compound, space group, method, result
orthorhombic VO(AsO₄), Pnma, r²SCAN, unit cell volume 362.9 Å³; number of atoms in the cell 28
rhombohedral MgCd₄SeTe₄, R3m, r²SCAN, unit cell volume (hexagonal axes) 1011 Å³; number of formula units Z 3; volume per atom 33.69 Å³
tetragonal Ru₈CuAl₇, I4/mmm, r²SCAN, unit cell volume (Z = 2) 422.1 Å³
rhombohedral CrVS₃, R3̄, r²SCAN, unit cell volume (hexagonal axes) 519.6 Å³; number of atoms in the cell 30
Y2Fe2CGe2, C2/m, MACE-MPA-0 (machine-learned potential), unit cell volume 227.0 Å³; number of atoms in the cell 14
triclinic BaPtF₅, P1̄, r²SCAN, unit cell volume (Z = 2) 219.4 Å³; volume per atom 15.67 Å³
rhombohedral Ba₆Sr₁₂Ca, R3̄, r²SCAN, "unit cell volume (hexagonal axes, 57 atoms) 3486 Å³"
monoclinic Nb₃Ni₂AgAl₁₅, Cm, GGA-PBEsol, unit cell volume 663.5 Å³; number of formula units Z 2; volume per atom 15.80 Å³
orthorhombic Ni₂In₂O₇, Imma, r²SCAN, unit cell volume (Z = 4) 441.8 Å³
monoclinic Sr₂Ca₂Zn₂P₂BiSb, Cm, r2SCAN+SOC, unit cell volume 538.0 Å³; number of formula units Z 2
monoclinic InGa₃O₆, Cm, GGA-PBEsol, unit cell volume 229.8 Å³; number of formula units Z 2; volume per atom 11.49 Å³
cubic ThMn₂, Fd3̄m, r²SCAN, unit cell volume (24 atoms) 493.0 Å³
monoclinic Au₆Sb₃Te₂Se, Cm, GGA-PBEsol, unit cell volume (24 atoms) 543.0 Å³; volume per atom 22.63 Å³
tetragonal NiLi₈, I4/mmm, GGA-PBEsol, unit cell volume 299.2 Å³; number of formula units Z 2
cubic CsPbF₃, Pm3̄m, MACE-MPA-0 (machine-learned potential), unit cell volume (Z = 1) 118.3 Å³; volume per atom 23.66 Å³
hexagonal CsK₂V₂F₉, P6₃/mmc, PBE+U, unit cell volume (28 atoms) 499.5 Å³; volume per atom 17.84 Å³
Mg2O(SO4), C2/m, r²SCAN, unit cell volume 403.5 Å³; number of atoms in the cell 32; volume per atom 12.61 Å³
zinc-blende GaSb, F4̄3m, r²SCAN, unit cell volume (Z = 4) 230.6 Å³
tetragonal Mg₅ZnSe₆, P4/mmm, PBE+D3, unit cell volume 244.2 Å³; number of atoms in the cell 12
TiV5W3Ag, Pmma, r²SCAN, unit cell volume 590.0 Å³; number of atoms in the cell 40; volume per atom 14.75 Å³
BaSr3O4, Pm-3m, PET-MAD-S 1.6 (machine-learned potential), unit cell volume 146.5 Å³; number of formula units Z 1; volume per atom 18.31 Å³
trigonal InBN₂, P3m1, PET-OMAD-S (machine-learned potential), unit cell volume 41.86 Å³; number of formula units Z 1
trigonal Bi₂Po₃, P3̄m1, r2SCAN+D4, unit cell volume (5 atoms) 189.5 Å³
tetragonal Ba₂Ca₂P₂O, I4/mmm, optB88-vdW, unit cell volume 361.6 Å³; number of formula units Z 2; volume per atom 25.83 Å³